DFT results

C$_{4}$H$_{4}$Br$_{4}$O$_{4}$Pb$_{3}$ [#60] / r2SCAN+rVV10 / formation energy -0.89 eV per atom
BaRuGa2Al [P4/mmm] / r2SCAN / plasma frequency 2.93 eV / rms Fermi velocity 3.81 ×10⁵ m/s / resistivity times mean free path 23.6 ×10⁻¹⁶ Ω m² / lowest plasma frequency 2.89 eV / highest plasma frequency 3.01 eV / resistivity times mean free path along best axis 22.7 ×10⁻¹⁶ Ω m²
HgCrBr3 [R-3] / r2SCAN+U+rVV10 / electron mass (in the ab plane) 4.5 m_e / electron mass (along c) 3.3 m_e
NaBeP [#129], element: P / r2SCAN-L / mean shielding of ³¹P 673 ppm / spread of ³¹P's shielding between its sites 0 ppm